Calculated properties

C₁₅H₁₇NO₂ (space group P1̄) by r²SCAN+rVV10 → number of electrons in occupied 2p states per C atom 2.8, band center ε_2p − E_VBM of occupied C states -5.25 eV, number of electrons in occupied 1s states per H atom 0.7, band center ε_1s − E_VBM of occupied H states -5.79 eV, number of electrons in occupied 2p states per O atom 4.7, band center ε_2p − E_VBM of occupied O states -3.99 eV
Sc₄MgPdGa₂ (space group R3̄m) by r2SCAN → number of electrons in occupied 3d states per Sc atom 1.9, Sc 3d-band center vs. EF (occupied states) -1.88 eV, number of electrons in occupied 4d states per Pd atom 9.3, Pd 4d-band center vs. EF (occupied states) -3.70 eV, number of electrons in occupied 4s states per Ga atom 1.3, Ga 4s-band center vs. EF (occupied states) -6.66 eV
Tl₃Pb₂US₆ (space group C2/m) by r²SCAN+rVV10 → number of electrons in occupied 6s states per Tl atom 1.9, band center ε_6s − E_VBM of occupied Tl states -4.08 eV, number of electrons in occupied 6p states per Tl atom 0.9, number of electrons in occupied 6s states per Pb atom 1.9, band center ε_6s − E_VBM of occupied Pb states -6.56 eV, number of electrons in occupied 6p states per Pb atom 1.5
NiRh9Ir2 (space group P4/mmm) by r2SCAN → number of electrons in occupied 3d states per Ni atom 8.7, Ni 3d-band center vs. EF (occupied states) -2.11 eV, number of electrons in occupied 4d states per Rh atom 8.2, Rh 4d-band center vs. EF (occupied states) -3.20 eV, number of electrons in occupied 5d states per Ir atom 7.8, Ir 5d-band center vs. EF (occupied states) -3.67 eV
Sb₂O₂(Se₂O₅)(SeO₃)₂ (space group Pc) by r2SCAN → number of electrons in occupied 5s states per Sb atom 0.7, band center ε_5s − E_VBM of occupied Sb states -9.36 eV, number of electrons in occupied 5p states per Sb atom 1.0, band center ε_5p − E_VBM of occupied Sb states -5.86 eV, number of electrons in occupied 4p states per Se atom 2.0, band center ε_4p − E_VBM of occupied Se states -5.28 eV
Ca₂InSi (space group P2₁/m) by r2SCAN → number of electrons in occupied 5s states per In atom 1.4, In 5s-band center vs. EF (occupied states) -5.30 eV, number of electrons in occupied 5p states per In atom 2.9, In 5p-band center vs. EF (occupied states) -1.69 eV, number of electrons in occupied 3p states per Si atom 3.7, Si 3p-band center vs. EF (occupied states) -1.88 eV
Tl₅Cd₂Cl₁₂ (space group C2/m) by r²SCAN+rVV10 → number of electrons in occupied 6s states per Tl atom 1.7, Tl 6s-band center vs. EF (occupied states) -3.67 eV, number of electrons in occupied 6p states per Tl atom 0.9, number of electrons in occupied 4d states per Cd atom 10, Cd 4d-band center vs. EF (occupied states) -7.42 eV, number of electrons in occupied 3p states per Cl atom 5.5
VWCr (space group I4mm) by r2SCAN → number of electrons in occupied 3d states per V atom 3.9, V 3d-band center vs. EF (occupied states) -1.76 eV, number of electrons in occupied 5d states per W atom 5.0, W 5d-band center vs. EF (occupied states) -2.56 eV, number of electrons in occupied 3d states per Cr atom 5.2, Cr 3d-band center vs. EF (occupied states) -1.78 eV
Sr₄MnPdO₈ (space group Cmmm) by r²SCAN+U → number of electrons in occupied 3d states per Mn atom 4.8, Mn 3d-band center vs. EF (occupied states) -3.99 eV, number of electrons in occupied 4d states per Pd atom 7.8, Pd 4d-band center vs. EF (occupied states) -3.99 eV, number of electrons in occupied 2p states per O atom 5.1, O 2p-band center vs. EF (occupied states) -2.04 eV
WAlSi (space group P3212) by r2SCAN → number of electrons in occupied 5d states per W atom 5.4, W 5d-band center vs. EF (occupied states) -2.76 eV, number of electrons in occupied 3p states per Al atom 2.1, Al 3p-band center vs. EF (occupied states) -4.65 eV, number of electrons in occupied 3p states per Si atom 2.8, Si 3p-band center vs. EF (occupied states) -4.31 eV
La₈PdAs₃Te₄ (space group R3̄m) by r²SCAN+rVV10 → number of electrons in occupied 5d states per La atom 2.0, number of electrons in occupied 4f states per La atom 0.2, La 4f-band center vs. EF (occupied states) -2.27 eV, number of electrons in occupied 4d states per Pd atom 9.2, Pd 4d-band center vs. EF (occupied states) -3.41 eV, number of electrons in occupied 4s states per As atom 1.5
Y3NiSn2 (space group Pnma) by r2SCAN → number of electrons in occupied 5p states per Sn atom 3.3, Sn 5p-band center vs. EF (occupied states) -2.23 eV
BaPdSi (space group P2₁3) by r2SCAN → number of electrons in occupied 5p states per Ba atom 6.0, Ba 5p-band center vs. EF (occupied states) -13.62 eV, number of electrons in occupied 4d states per Pd atom 9.4, Pd 4d-band center vs. EF (occupied states) -3.50 eV, number of electrons in occupied 3p states per Si atom 3.3, Si 3p-band center vs. EF (occupied states) -2.24 eV
CrGeIrO6 (space group P42nm) by r²SCAN+U → number of electrons in occupied 5d states per Ir atom 6.4, band center ε_5d − E_VBM of occupied Ir states -3.85 eV, number of electrons in occupied 2p states per O atom 4.9, band center ε_2p − E_VBM of occupied O states -4.13 eV
Ni₄Zn₅ (space group I4/mmm) by r2SCAN → number of electrons in occupied 3d states per Ni atom 9.0, Ni 3d-band center vs. EF (occupied states) -1.80 eV, number of electrons in occupied 3d states per Zn atom 10, Zn 3d-band center vs. EF (occupied states) -7.81 eV
C₂₈H₃₇N₃O₉ (space group P1) by r²SCAN+rVV10 → number of electrons in occupied 2p states per C atom 2.7, band center ε_2p − E_VBM of occupied C states -5.59 eV, number of electrons in occupied 1s states per H atom 0.6, band center ε_1s − E_VBM of occupied H states -6.04 eV, number of electrons in occupied 2p states per O atom 4.6, band center ε_2p − E_VBM of occupied O states -4.67 eV
NbWIr₆ (space group P6̄m2) by r2SCAN → number of electrons in occupied 4d states per Nb atom 4.2, Nb 4d-band center vs. EF (occupied states) -3.76 eV, number of electrons in occupied 5d states per W atom 4.8, W 5d-band center vs. EF (occupied states) -3.91 eV, number of electrons in occupied 5d states per Ir atom 7.8, Ir 5d-band center vs. EF (occupied states) -3.96 eV
CsGaUI₆ (space group P3̄1c) by r²SCAN+U → number of electrons in occupied 5f states per U atom 2.8, band center ε_5f − E_VBM of occupied U states -1.15 eV, number of electrons in occupied 5p states per I atom 5.3, band center ε_5p − E_VBM of occupied I states -1.72 eV
Ra(PF₆)₂ (space group P1) by r²SCAN+rVV10 → number of electrons in occupied 3p states per P atom 0.8, band center ε_3p − E_VBM of occupied P states -5.23 eV, number of electrons in occupied 2p states per F atom 5.6, band center ε_2p − E_VBM of occupied F states -2.20 eV
YInSn2 (space group I4/mmm) by r2SCAN → number of electrons in occupied 5s states per Sn atom 1.4, Sn 5s-band center vs. EF (occupied states) -7.27 eV, number of electrons in occupied 5p states per Sn atom 2.6, Sn 5p-band center vs. EF (occupied states) -3.14 eV
Cs₄KMn₃Br₁₂ (space group Im3̄m) by r²SCAN+U+rVV10 → number of electrons in occupied 4p states per Br atom 5.6, Br 4p-band center vs. EF (occupied states) -1.89 eV
Hf₄Ir₇Ga₆ (space group Im3̄m) by r2SCAN → number of electrons in occupied 4p states per Ga atom 2.4, Ga 4p-band center vs. EF (occupied states) -3.53 eV
Hf₂ZrPt₄Sb₄ (space group I4̄2m) by r2SCAN → number of electrons in occupied 5s states per Sb atom 1.6, band center ε_5s − E_VBM of occupied Sb states -9.74 eV, number of electrons in occupied 5p states per Sb atom 3.6, band center ε_5p − E_VBM of occupied Sb states -3.22 eV
La₃CuAg₃ (space group Imm2) by r2SCAN → number of electrons in occupied 4d states per Ag atom 9.7, Ag 4d-band center vs. EF (occupied states) -5.22 eV
Ti3Ni4Ge2Si2 (space group Immm) by r2SCAN → number of electrons in occupied 3d states per Ti atom 3.0, Ti 3d-band center vs. EF (occupied states) -2.28 eV, number of electrons in occupied 3d states per Ni atom 8.9, Ni 3d-band center vs. EF (occupied states) -2.71 eV, number of electrons in occupied 4s states per Ge atom 1.4, Ge 4s-band center vs. EF (occupied states) -9.61 eV
La₂MnFeO₆ (space group C2/m) by r²SCAN+U → number of electrons in occupied 5d states per La atom 1.2, band center ε_5d − E_VBM of occupied La states -4.01 eV, number of electrons in occupied 4f states per La atom 0.2, band center ε_4f − E_VBM of occupied La states -3.15 eV, number of electrons in occupied 3d states per Mn atom 4.9, band center ε_3d − E_VBM of occupied Mn states -4.09 eV
Ba₂Pd₄Bi₃As (space group P4̄m2) by r²SCAN+rVV10 → number of electrons in occupied 6p states per Bi atom 3.7, Bi 6p-band center vs. EF (occupied states) -2.88 eV, number of electrons in occupied 4s states per As atom 1.8, As 4s-band center vs. EF (occupied states) -10.75 eV, number of electrons in occupied 4p states per As atom 3.8, As 4p-band center vs. EF (occupied states) -2.98 eV
Rb₂InP₂S₇ (space group C2/m) by r²SCAN+rVV10 → number of electrons in occupied 3p states per S atom 4.6, band center ε_3p − E_VBM of occupied S states -2.12 eV
NiIr (space group Pnma) by r2SCAN → number of electrons in occupied 3d states per Ni atom 8.8, Ni 3d-band center vs. EF (occupied states) -2.12 eV, number of electrons in occupied 5d states per Ir atom 7.9, Ir 5d-band center vs. EF (occupied states) -3.98 eV
ZrVFe4 (space group F-43m) by r2SCAN → number of electrons in occupied 4d states per Zr atom 3.3, Zr 4d-band center vs. EF (occupied states) -2.60 eV, number of electrons in occupied 3d states per V atom 3.8, V 3d-band center vs. EF (occupied states) -2.13 eV, number of electrons in occupied 3d states per Fe atom 6.8, Fe 3d-band center vs. EF (occupied states) -2.68 eV
C₁₁H₁₉ClNNbOSi (space group P1̄) by r²SCAN+rVV10 → number of electrons in occupied 2p states per N atom 3.7, band center ε_2p − E_VBM of occupied N states -2.15 eV, number of electrons in occupied 1s states per H atom 0.7, band center ε_1s − E_VBM of occupied H states -4.75 eV, number of electrons in occupied 4d states per Nb atom 3.1, band center ε_4d − E_VBM of occupied Nb states -2.81 eV
Cs₂CuNiCl₆ (space group I4/mmm) by r²SCAN+U+rVV10 → number of electrons in occupied 3p states per Cl atom 5.6, band center ε_3p − E_VBM of occupied Cl states -1.49 eV